Calculated properties

When C17H18O3 in P-1, no. 2 is calculated with r2SCAN+rVV10 shifted to the HSE06 gap, the n(589 nm) at 5° from the b axis is 1.59, the refractive index at 589 nm for light polarized at 15° to a is 1.80 and the refractive index at 589 nm at 13° to the c axis is 1.93.
When SrSnSeO6 in P312 (on the lattice of SrSnTeO6) is calculated with HSE06, the frequency of the lowest Γ-point optical mode (negative values denote imaginary frequencies) is 105.2 cm⁻¹.
When La3CrC3 in Cmcm, no. 63 is calculated with r²SCAN, the minimum chromium–carbon bond distance d_min is 1.82 angstrom and the minimum lanthanum–carbon bond distance d_min is 2.59 angstrom.
When In2Se3 in I41/amd is calculated with r2SCAN+rVV10 shifted to the HSE06 gap, the theoretical absorption onset relative to the band gap is 0.53 eV, the direct absorption onset at α = 10 μm⁻¹ is 2.44 eV, the direct optical absorption coefficient α at λ = 589 nm is 6.2 per μm and the theoretical maximum power conversion efficiency of a 0.5 μm thick solar cell from direct absorption is 20.9 %.
We ran r2SCAN with HSE06 band edges on Li on Sr's site in SrSc2F8 in C2/m (in the growth that favours it most) (remark: further charges may be stable) and found that its defect formation energy at mid-gap is -0.27 eV.
We ran r2SCAN+rVV10 on an amorphous solid of 20.0% Na2O, 80.0% SiO2 by moles (remark: a learned potential made the glass; this method failed its lab check; its conductivities tend to be low) and found that its κAF(300 K) is 0.773 W/mK and its thermal diffusivity coefficient at 300 K is 0.418 mm²/s.
When the junction between Al0.875Ga0.125P0.8125Sb0.1875 and AlP0.9375As0.0625, coherently strained to (001)-oriented AlAs0.4375P0.5625 is calculated with HSE06 with spin–orbit coupling, the conduction band lineup (AlP0.9375As0.0625 measured from Al0.875Ga0.125P0.8125Sb0.1875) is -0.152 eV, the valence band lineup (Al0.875Ga0.125P0.8125Sb0.1875 measured from AlP0.9375As0.0625) is 0.589 eV, the theoretical band gap Eg of Al0.875Ga0.125P0.8125Sb0.1875 is 1.62 eV and the theoretical band gap Eg of AlP0.9375As0.0625 is 2.06 eV.
We ran r2SCAN+rVV10 on amorphous Te49Se46P5 (remark: a learned potential made the glass; its conductivities tend to be high) and found that its Cahill-Watson-Pohl minimum thermal conductivity at T = 300 K is 0.23 W/mK, its high-temperature minimum thermal conductivity (Cahill model) is 0.24 W/mK, its compressional wave velocity is 2.12 km/s and its S-wave velocity is 1.12 km/s.
When NbO2(100) on hexagonal Si3N4(11-20) is calculated with r2SCAN+rVV10 with HSE06 band edges, the valence band lineup (NbO2 measured from Si3N4) is 3.31 eV and the conduction band lineup (NbO2 measured from Si3N4) is -0.96 eV.
We ran r2SCAN+rVV10 on C20H10Br2N2 in C2/c, no. 15 and found that its mh at 2° to the (001) plane normal is 1.5 mₑ and its mh at 2° to [100] is 3.5 mₑ.
We ran HSE12s on C12H12N2S2 in P-1 (at 3 GPa) and found that its theoretical band-gap energy is 3.12 eV.
We ran HSE06 on interfacial Al occupying an Ge-or-Si site in the C49-TiSi2(010)/Si0.5Ge0.5(001) contact (at a coverage of 1.62 × 10¹⁴ atoms cm⁻²) (remark: a nearly equal site gives another shift; an idealized interface; the same calculation in r2SCAN failed its lab check) and found that its site energy when replacing silicon in the interior of Si0.5Ge0.5, with the main interface site taken as zero is 1.07 eV, its energy on the Si site in the third Si0.5Ge0.5 atomic layer relative to the main interface site is 0.53 eV, its energy of the Si-site substitutional defect in the first atomic layer on the Si0.5Ge0.5 side, relative to the primary interface site is 0.03 eV, its energy of the Ge-site substitutional defect in the first atomic layer on the Si0.5Ge0.5 side, relative to the primary interface site is 0.00 eV and its ΔE(X_Si, bulk C49-TiSi2), referenced to the main interface site is 0.28 eV.